silver bismuth sulfide (AgBiS2) (C2) | PET-MAD, harmonic, on a structure that the potential relaxed and DFT didn't | MLIP ratio of the top to the bottom of the first phonon gap (1 if gapless): 1 | vibrational zero-point energy calculated with a machine learning force field: 24.3 meV/atom | vibrational contribution to the entropy at T = 298 K (ML potential): 170.0 J/(mol K); vs experiment: AgBiS2 (phase not stated): standard entropy 166.3 J/(mol K) (298 K, EMF)
Ba3Fe2TeO9 (P-3m1), element: Fe | PET-OMat, harmonic, on a structure that the potential relaxed and DFT didn't | MLIP ratio of the top to the bottom of the first phonon gap (1 if gapless): 1.02 | vibrational zero-point energy calculated with a machine learning force field: 52.4 meV/atom | vibrational contribution to the entropy at T = 298 K (ML potential): 362 J/(mol K) | iron phonon band centre from a machine-learned interatomic potential: 212 cm⁻¹ | force constant averaged over Fe atoms (ML potential): 178 N/m | rms displacement of Fe along one axis at 0 K from a machine-learned potential: 0.042 Å
Li2SrTe2 (P-3m1), element: Sr | PET-MAD, harmonic (on a structure that the potential relaxed and DFT didn't) | MLIP ratio of the top to the bottom of the first phonon gap (1 if gapless): 1.43 | vibrational zero-point energy calculated with a machine learning force field: 31.0 meV/atom | vibrational contribution to the entropy at T = 298 K (ML potential): 180.0 J/(mol K) | lattice specific heat C_v at 298 K (harmonic phonons, ML potential): 116.5 J/(mol K) | strontium phonon band centre from a machine-learned interatomic potential: 108 cm⁻¹ | rms displacement of Sr along one axis at 298 K from a machine-learned potential: 0.109 Å
BaVO3F (Pnma) | a learned potential, harmonic, on a structure that the potential relaxed and DFT didn't | MLIP ratio of the top to the bottom of the first phonon gap (1 if gapless): 1.04 | vibrational zero-point energy calculated with a machine learning force field: 63.0 meV/atom | vibrational contribution to the entropy at T = 298 K (ML potential): 137.4 J/(mol K)
Mn5Cu8Sb (Cmmm) | PET-OMat, harmonic (on a structure that the potential relaxed and DFT didn't) | MLIP ratio of the top to the bottom of the first phonon gap (1 if gapless): 1 | vibrational zero-point energy calculated with a machine learning force field: 30.6 meV/atom | vibrational contribution to the entropy at T = 298 K (ML potential): 462 J/(mol K) | lattice specific heat C_v at 298 K (harmonic phonons, ML potential): 330 J/(mol K)
FeSbS (P2_1/c), element: Sb | a learned potential, harmonic, on a structure that the potential relaxed and DFT didn't | MLIP ratio of the top to the bottom of the first phonon gap (1 if gapless): 1.13 | vibrational zero-point energy calculated with a machine learning force field: 46.4 meV/atom | vibrational contribution to the entropy at T = 298 K (ML potential): 73.2 J/(mol K) | antimony phonon band centre from a machine-learned interatomic potential: 151 cm⁻¹ | rms displacement of Sb along one axis at 298 K from a machine-learned potential: 0.061 Å
NaPd2H2 (I4/mmm), element: H | PET-OMAD, harmonic (on a structure that the potential relaxed and DFT didn't) | MLIP ratio of the top to the bottom of the first phonon gap (1 if gapless): 2.15 | vibrational zero-point energy calculated with a machine learning force field: 68.2 meV/atom | vibrational contribution to the entropy at T = 298 K (ML potential): 122.0 J/(mol K) | lattice specific heat C_v at 298 K (harmonic phonons, ML potential): 92.5 J/(mol K) | hydrogen phonon band centre from a machine-learned interatomic potential: 703 cm⁻¹ | rms displacement of H along one axis at 298 K from a machine-learned potential: 0.174 Å
ordered AgTe0.25S1.75 (R3) | a learned potential, harmonic, on a structure that the potential relaxed and DFT didn't | MLIP ratio of the top to the bottom of the first phonon gap (1 if gapless): 1.06 | vibrational zero-point energy calculated with a machine learning force field: 32.1 meV/atom | vibrational contribution to the entropy at T = 298 K (ML potential): 109.5 J/(mol K)
K3CuSi4 (Ama2) | a learned potential, harmonic, on a structure that the potential relaxed and DFT didn't | MLIP ratio of the top to the bottom of the first phonon gap (1 if gapless): 1.38 | vibrational zero-point energy calculated with a machine learning force field: 32.9 meV/atom | vibrational contribution to the entropy at T = 298 K (ML potential): 289.6 J/(mol K)
ZrMo (Pm-3m) | a learned potential, harmonic, on a structure that the potential relaxed and DFT didn't | MLIP ratio of the top to the bottom of the first phonon gap (1 if gapless): 1 | vibrational zero-point energy calculated with a machine learning force field: 25.3 meV/atom | vibrational contribution to the entropy at T = 298 K (ML potential): 75.6 J/(mol K)
NaRh2As2 (I4/mmm), element: Na | PET-MAD, harmonic, on a structure that the potential relaxed and DFT didn't | MLIP ratio of the top to the bottom of the first phonon gap (1 if gapless): 1.21 | vibrational zero-point energy calculated with a machine learning force field: 29.1 meV/atom | vibrational contribution to the entropy at T = 298 K (ML potential): 178.0 J/(mol K) | sodium phonon band centre from a machine-learned interatomic potential: 112 cm⁻¹ | force constant averaged over Na atoms (ML potential): 17 N/m | rms displacement of Na along one axis at 0 K from a machine-learned potential: 0.0823 Å
W2Te3O15 (R-3c), element: Te | a learned potential, harmonic, on a structure that the potential relaxed and DFT didn't | MLIP ratio of the top to the bottom of the first phonon gap (1 if gapless): 1.18 | vibrational zero-point energy calculated with a machine learning force field: 78.6 meV/atom | vibrational contribution to the entropy at T = 298 K (ML potential): 326 J/(mol K) | tellurium phonon band centre from a machine-learned interatomic potential: 264 cm⁻¹ | rms displacement of Te along one axis at 298 K from a machine-learned potential: 0.051 Å
Ca5Si2N6 (Cm) | PET-MAD, harmonic (on a structure that the potential relaxed and DFT didn't) | MLIP ratio of the top to the bottom of the first phonon gap (1 if gapless): 1.08 | vibrational zero-point energy calculated with a machine learning force field: 72.3 meV/atom | vibrational contribution to the entropy at T = 298 K (ML potential): 235 J/(mol K) | lattice specific heat C_v at 298 K (harmonic phonons, ML potential): 238 J/(mol K)
MgIrGe (Pnma), element: Ge | a learned potential, harmonic, on a structure that the potential relaxed and DFT didn't | MLIP ratio of the top to the bottom of the first phonon gap (1 if gapless): 1 | vibrational zero-point energy calculated with a machine learning force field: 33.5 meV/atom | vibrational contribution to the entropy at T = 298 K (ML potential): 97.2 J/(mol K) | germanium phonon band centre from a machine-learned interatomic potential: 202 cm⁻¹ | rms displacement of Ge along one axis at 298 K from a machine-learned potential: 0.080 Å
YCo3Zn2 (P6/mmm) | PET-OMat, harmonic, on a structure that the potential relaxed and DFT didn't | MLIP ratio of the top to the bottom of the first phonon gap (1 if gapless): 1 | vibrational zero-point energy calculated with a machine learning force field: 30.4 meV/atom | vibrational contribution to the entropy at T = 298 K (ML potential): 204.6 J/(mol K)
LiRh6P4 (P-6m2) | a learned potential, harmonic, on a structure that the potential relaxed and DFT didn't | MLIP ratio of the top to the bottom of the first phonon gap (1 if gapless): 1 | vibrational zero-point energy calculated with a machine learning force field: 42.5 meV/atom | vibrational contribution to the entropy at T = 298 K (ML potential): 294 J/(mol K)
PbMn2O3(CO3) (P1) | a learned potential, harmonic, on a structure that the potential relaxed and DFT didn't | MLIP ratio of the top to the bottom of the first phonon gap (1 if gapless): 1.02 | vibrational zero-point energy calculated with a machine learning force field: 80.9 meV/atom | vibrational contribution to the entropy at T = 298 K (ML potential): 213 J/(mol K)
BaMg2P2 (I4/mmm), element: Ba | PET-MAD, harmonic (on a structure that the potential relaxed and DFT didn't) | MLIP ratio of the top to the bottom of the first phonon gap (1 if gapless): 1 | vibrational zero-point energy calculated with a machine learning force field: 38.7 meV/atom | vibrational contribution to the entropy at T = 298 K (ML potential): 153.5 J/(mol K) | lattice specific heat C_v at 298 K (harmonic phonons, ML potential): 113.0 J/(mol K) | barium phonon band centre from a machine-learned interatomic potential: 61 cm⁻¹ | rms displacement of Ba along one axis at 298 K from a machine-learned potential: 0.139 Å
chalcopyrite cadmium tin phosphide (CdSnP2) (I-42d) | a learned potential, harmonic, on a structure that the potential relaxed and DFT didn't | MLIP ratio of the top to the bottom of the first phonon gap (1 if gapless): 1.55 | vibrational zero-point energy calculated with a machine learning force field: 38.5 meV/atom | vibrational contribution to the entropy at T = 298 K (ML potential): 128.4 J/(mol K); vs experiment: standard entropy 150.7 J/(mol K)
NiH (P42/mmc), element: H | PET-OMat, harmonic (on a structure that the potential relaxed and DFT didn't) | MLIP ratio of the top to the bottom of the first phonon gap (1 if gapless): 3.1 | vibrational zero-point energy calculated with a machine learning force field: 124.4 meV/atom | vibrational contribution to the entropy at T = 298 K (ML potential): 37.0 J/(mol K) | lattice specific heat C_v at 298 K (harmonic phonons, ML potential): 26.6 J/(mol K) | hydrogen phonon band centre from a machine-learned interatomic potential: 1178 cm⁻¹ | rms displacement of H along one axis at 298 K from a machine-learned potential: 0.154 Å
Nd2Ti2O5Se2 (I4/mmm) | a learned potential, harmonic, on a structure that the potential relaxed and DFT didn't | MLIP ratio of the top to the bottom of the first phonon gap (1 if gapless): 1.04 | vibrational zero-point energy calculated with a machine learning force field: 53.2 meV/atom | vibrational contribution to the entropy at T = 298 K (ML potential): 263 J/(mol K)
CaTiN2 (Pmmn) | a learned potential, harmonic, on a structure that the potential relaxed and DFT didn't | MLIP ratio of the top to the bottom of the first phonon gap (1 if gapless): 1 | vibrational zero-point energy calculated with a machine learning force field: 70.2 meV/atom | vibrational contribution to the entropy at T = 298 K (ML potential): 71.6 J/(mol K)
Mg3Au (I4/mmm) | PET-MAD, harmonic (on a structure that the potential relaxed and DFT didn't) | MLIP ratio of the top to the bottom of the first phonon gap (1 if gapless): 1.32 | vibrational zero-point energy calculated with a machine learning force field: 33.1 meV/atom | vibrational contribution to the entropy at T = 298 K (ML potential): 140.4 J/(mol K) | lattice specific heat C_v at 298 K (harmonic phonons, ML potential): 92.4 J/(mol K); vs experiment: Mg3Au (phase not stated): heat capacity 97.2 J/(mol K) (290 to 373 K, mean over 17-100 C)
ordered Cs0.5K0.5AuS2 (P4/mnc), element: K | PET-MAD, harmonic, on a structure that the potential relaxed and DFT didn't | MLIP ratio of the top to the bottom of the first phonon gap (1 if gapless): 1.4 | vibrational zero-point energy calculated with a machine learning force field: 31.1 meV/atom | vibrational contribution to the entropy at T = 298 K (ML potential): 151.2 J/(mol K) | potassium phonon band centre from a machine-learned interatomic potential: 84 cm⁻¹ | force constant averaged over K atoms (ML potential): 18 N/m | rms displacement of K along one axis at 0 K from a machine-learned potential: 0.0748 Å
CsON3H2 (Pnma) | a learned potential, harmonic, on a structure that the potential relaxed and DFT didn't | MLIP ratio of the top to the bottom of the first phonon gap (1 if gapless): 1.25 | vibrational zero-point energy calculated with a machine learning force field: 148.0 meV/atom | vibrational contribution to the entropy at T = 298 K (ML potential): 180.6 J/(mol K)
KCa4B3O9 (Amm2) | a learned potential, harmonic, on a structure that the potential relaxed and DFT didn't | MLIP ratio of the top to the bottom of the first phonon gap (1 if gapless): 1.25 | vibrational zero-point energy calculated with a machine learning force field: 87.0 meV/atom | vibrational contribution to the entropy at T = 298 K (ML potential): 313 J/(mol K)
CeU2O6 (P-1) | PET-OMat, harmonic, on a structure that the potential relaxed and DFT didn't | MLIP ratio of the top to the bottom of the first phonon gap (1 if gapless): 1 | vibrational zero-point energy calculated with a machine learning force field: 51.7 meV/atom | vibrational contribution to the entropy at T = 298 K (ML potential): 209.7 J/(mol K)
Ba2AuAs (Fm-3m), element: Ba | PET-OMAD, harmonic (on a structure that the potential relaxed and DFT didn't) | MLIP ratio of the top to the bottom of the first phonon gap (1 if gapless): 1 | vibrational zero-point energy calculated with a machine learning force field: 13.5 meV/atom | vibrational contribution to the entropy at T = 298 K (ML potential): 214.8 J/(mol K) | lattice specific heat C_v at 298 K (harmonic phonons, ML potential): 98.4 J/(mol K) | barium phonon band centre from a machine-learned interatomic potential: 73 cm⁻¹ | rms displacement of Ba along one axis at 298 K from a machine-learned potential: 0.124 Å
PtSeS (R3m) | a learned potential, harmonic, on a structure that the potential relaxed and DFT didn't | MLIP ratio of the top to the bottom of the first phonon gap (1 if gapless): 1.2 | vibrational zero-point energy calculated with a machine learning force field: 39.5 meV/atom | vibrational contribution to the entropy at T = 298 K (ML potential): 86.7 J/(mol K)
TeSeO4 (P2_1) | a learned potential, harmonic, on a structure that the potential relaxed and DFT didn't | MLIP ratio of the top to the bottom of the first phonon gap (1 if gapless): 1.22 | vibrational zero-point energy calculated with a machine learning force field: 64.8 meV/atom | vibrational contribution to the entropy at T = 298 K (ML potential): 135.6 J/(mol K)
NiIr3Be2 (Cmcm), element: Ni | a learned potential, harmonic, on a structure that the potential relaxed and DFT didn't | MLIP ratio of the top to the bottom of the first phonon gap (1 if gapless): 1.59 | vibrational zero-point energy calculated with a machine learning force field: 46.9 meV/atom | vibrational contribution to the entropy at T = 298 K (ML potential): 158.4 J/(mol K) | nickel phonon band centre from a machine-learned interatomic potential: 283 cm⁻¹ | rms displacement of Ni along one axis at 298 K from a machine-learned potential: 0.055 Å
KAg2VO4 (I-42m) | a learned potential, harmonic, on a structure that the potential relaxed and DFT didn't | MLIP ratio of the top to the bottom of the first phonon gap (1 if gapless): 1.03 | vibrational zero-point energy calculated with a machine learning force field: 52.4 meV/atom | vibrational contribution to the entropy at T = 298 K (ML potential): 248.8 J/(mol K)